Computed values

With DFT-LDA, we obtain for cubic Ca-In-Pd compound CaIn3Pd4 in Im-3m a mean atomic volume of 17.3 Å³ per atom.
Calculations on Cu3V2O8 in P21/c with r²SCAN yield an average phonon frequency of the Cu atoms of 202 cm-1, an average phonon frequency of the V atoms of 402 cm-1 and an average phonon frequency of the O atoms of 440 cm-1.
Calculations on Ni2IrPd in Pmmm with r²SCAN yield a DOS at E_F of 0.91 per eV per atom.
With GGA-PBEsol, we obtain for trigonal NaGeO6I in P312 (-3% (0001) biaxial strain) a ΔE vs. the undeformed cell of 23.01 meV atom⁻¹ and a mean in-plane stress σ_∥ (positive = tensile) of -9.959 GPa.
With r²SCAN, we obtain for rhombohedral InAlPAs in R3m (-1% (0001) biaxial strain) a frequency of the lowest Γ-point optical mode (negative values denote imaginary frequencies) of 64.32 cm-1, an average lattice thermal conductivity at 300 K of 39.32 W/m·K, a phonon thermal conductivity perpendicular to the c-axis at 300 K of 41.37 W/m·K, a lattice contribution to the c-axis thermal conductivity at 300 K of 35.21 W/m·K and an isotropic average of the lattice thermal conductivity tensor at 300 K in the absence of isotopic disorder of 39.42 W/m·K.
Calculations on orthorhombic LaBi3O4Br4 in Amm2 with r²SCAN+rVV10 yield an energy above the hull (EAH) of 4 meV atom⁻¹, a cohesive energy (E_coh) of 4.23 eV/atom, a D_calc of 7.56 g cm⁻³ and a ΔE_f with SOC of -1.686 eV/atom.
Calculations on full-Heusler Co2MnSi (double counting: fixed, kelvin: 600) with r²SCAN+DMFT at 600 K with a fixed double counting yield a magnetic-ion PDOS normalized to the total DOS at the poorer DMFT gap edge (0 when the gap is absent or determined by a wide band) of 0.00 %.
Calculations on orthorhombic Cu2GeSe3 in Imm2 with PET-OMAD-S (machine-learned potential) yield a B_0 of 68 GPa.
Calculations on orthorhombic iron tantalum selenide (Fe3Ta2Se8) in Pbam with r²SCAN yield a magnetic moment at the Ta site of -0.20 μB.
With r²SCAN+rVV10, we obtain for YBi2 in I4/mcm a volume-normalized absorption cross section of a small nanosphere in water (400–700 nm) of 14 μm²/μm³ and a volume-normalized absorption cross section of a small nanosphere in water (700–1350 nm) of 5.3 μm²/μm³.
With HSE, we obtain for Tl2CdNiF6 in Fm-3m a theoretical smallest valence-to-conduction band separation at the same k-point of 4.67 eV and a theoretical band gap with SOC of 4.55 eV.
Calculations on La3Mg2Zn9 in Immm with r²SCAN yield a bare conduction-electron plasma energy E_p of 2.88 eV, a minimum unscreened ħω_p over polarizations of 2.42 eV, an energy of the lowest plasmon mode of 12.39 eV, a −ε_1/ε_2 at 633 nm of 0.33, a solar absorptance at zero transmittance of 35 % and a daylight transmission at 10 nm thickness of 20 %.
With r²SCAN+rVV10, we obtain for CdAlBiTe in R3m a nearest-neighbour Al–Te distance of 2.65 Å, a nearest-neighbour Al–Bi distance of 2.75 Å and a nearest-neighbour Cd–Te distance of 2.83 Å.
With HSE06 + spin-orbit coupling, we obtain for electrons in YZnF5 in C2/c a (PF/τ)_max (300 K) of 3.2 ×10¹⁰ W/(m K² s), a (PF/τ)_max (600 K) of 8.8 ×10¹⁰ W/(m K² s) and a (PF/τ)_max (900 K) of 16 ×10¹⁰ W/(m K² s).
Calculations on orthorhombic thallium magnesium gallium fluoride (TlMgGaF6) in Imma with r²SCAN yield a r2SCAN band gap before spin-orbit correction of 5.91 eV.
Calculations on monoclinic Ni-Ir compound Ni5Ir in C2/m with r²SCAN yield a formation energy from the elements of 0.01 eV/atom.